r²SCAN+rVV10 predicts that moctezumite (PbUTe2O8) has an average Bader charge of Pb of 1.50 e, an average Bader charge of U of 3.06 e, an average Bader charge of Te of 2.43 e and an average Bader charge of O of -1.18 e. r²SCAN predicts that a (3 1 0) slab of Zr2NbSi2 in P4/mbm, No. 127 has an electron work function of 4.0 eV. r²SCAN+U predicts that Li2CuW2O8 in P-1, No. 2 has a net spin moment of 0.0 μ_B/atom. HSE06 with spin–orbit coupling predicts that p-type carriers in rhombohedral bismuth selenide has a max. power factor/τ (Seebeck magnitude ≥ 100 μV/K, T = 300 K) of 17 ×10¹⁰ W/(m K² s). GGA-PBEsol gives MgZr3Ir2NiIn2 in Amm2, No. 38 a V/N of 18 Å3/atom. r²SCAN gives Sr3Ga3Ge2NbO14 in P321, No. 150 a pressure derivative of the band gap of 29.9 meV/GPa, a computed hydrostatic deformation potential of the gap (dE_g/dlnV) of -2.99 eV, a computed volume deformation potential of the minimum direct band gap of -2.38 eV and a bulk modulus of 99.9 GPa. r²SCAN gives MgZrAgZn in F-43m, No. 216 an ε2^inter(3 eV) of 6.2 and an ε2^inter(5 eV) of 9.7. r²SCAN gives Si3C in P-4m2, No. 115 (absolute temperature 600 K) a cubic-to-harmonic force ratio in percent at classical thermal displacements of 19, a percentage share of four-phonon interactions in the scattering of heat-conducting phonons of 9 and a tunnelling contribution as a percentage of thermal conductivity of 0.00. r²SCAN gives a (1 1 0) slab of tetragonal lead titanate (top layer half a layer of O, then PbTiO) a surface energy per unit area of 1.1 J m-2. GGA-PBEsol gives LiFePb2O6 in R3, No. 146 a lowest Γ-point phonon frequency excluding acoustic modes (imaginary reported as negative) of 94.75 1/cm. HSE gives LuAP in P63/mmc, No. 194 a V/N of 11 Å3/atom. r²SCAN predicts that Lu2WO6 in P2/c, No. 13 has a B0 of 180 GPa. r²SCAN predicts that Ca3PdAu2Sn3 in P-62m, No. 189 has a width of the hyperbolic region of 0.00 eV and a mean imaginary part of the interband dielectric function from 800 to 2500 nm of 25. r²SCAN+rVV10 gives Sn6As2TeS3 in C2/m, No. 12 a heat of formation of -0.3 eV per atom. r²SCAN predicts that BaAgGe2 in Cmcm, No. 63 has an electric field gradient Vzz at Ba of -5.49 ×10²¹ V/m², a η of the EFG at Ba of 0.12, an absolute value of eQV_zz/h at the barium nucleus of 31.3 MHz, a highest-frequency Ba NQR line of 15.7 MHz, an electric field gradient Vzz at Ag of 15.8 ×10²¹ V/m² and a η of the EFG at Ag of 0.58. r²SCAN predicts that SrPtIrO6 in P312, No. 149 (absolute temperature 600 K) has a 50% thermal conductivity accumulation frequency at 100 nm grain size of 73 1/cm and a 90% thermal conductivity accumulation frequency at 100 nm grain size of 193 1/cm. r²SCAN+U predicts that Be3Mn4Ge3O12S in P-43n, No. 218 (absolute temperature 600 K) has a cutoff frequency for 50% of the phonon heat transport of 49 1/cm and a cutoff frequency for 90% of the phonon heat transport of 104 1/cm. r²SCAN+rVV10 predicts that a (0 1 0) slab of Ge2TeSe in Pmc21, No. 26 (top layer GeTe, then GeSe) has a directionally averaged tensile surface stress of 0.6 N/m. r²SCAN+rVV10 predicts that Al (110) (Fm-3m)/Te3SeO8 (001) (P-1) has a shortest nearest-neighbor distance across the interface of 1.78 Å and an interfacial dipole of 0.69 eV. r²SCAN+U predicts that red bronze KMo3O9 in C2/m, No. 12 has an average Bader charge of K of 0.91 e, an average Bader charge of Mo of 2.74 e and an average Bader charge of O of -1.02 e. r²SCAN predicts that Ca2Pd3ZnAs4 in P-4m2, No. 115 has an unscreened Drude plasma frequency ħω_p of 3.56 eV, a lowest unscreened intraband plasma energy over electric-field directions of 2.88 eV, a lowest bulk plasmon energy of 15.05 eV, a plasmonic FOM (−Re ε/Im ε) at 633 nm of 0.21, a percentage of solar radiation absorbed by an opaque slab of 46 % and a fraction of daylight transmitted by a 10-nm-thick film of 48 %. r²SCAN predicts that Sr2ZnGe2 in C2/m, No. 12 has an average Bader charge of Sr of 1.32 e, an average Bader charge of Zn of -0.14 e and an average Bader charge of Ge of -1.25 e. r²SCAN+U predicts that Ag3CrF7 in Cm, No. 8 has an average Ag vibrational frequency ωav of 94 1/cm, an average Cr vibrational frequency ωav of 332 1/cm and an average F vibrational frequency ωav of 264 1/cm. PET-OMAD-S+D3(BJ) (machine-learned potential) predicts that an atomically thin sheet of Hf4ZrSe10 in C2/m, No. 12 (2L) has a cleavage energy of 0.8 J m-2.